Formula & Symmetry & System & Theory & Result \\
\hline
ThTeSe$_2$ & P2$_1$/m, No. 11 & carriers: both & hybrid DFT (HSE06) & minimum eigenvalue of the electron effective mass tensor at the HSE06 level 0.09 m0; maximum eigenvalue of the electron effective mass tensor at the HSE06 level 3.18 m0; assured conduction-band density of states effective mass at the HSE06 level 1.04 m0; electron complexity factor (HSE06) 8.5; assured Fermi surface complexity factor for electrons from HSE06 8.5; minimum vertical separation between the two lowest conduction bands near the CBM (HSE06) 0.18 eV \\
AlGa$_2$Te$_3$ & C2/m, No. 12 & - & r2SCAN+rVV10 & root mean square displacement (RMSD) of Te along the crystallographic a axis at 298 K 0.135 Å; RMS atomic displacement (Te, b axis, 298 K) 0.111 Å; rms thermal displacement of Te atoms parallel to c at 298 K 0.126 Å \\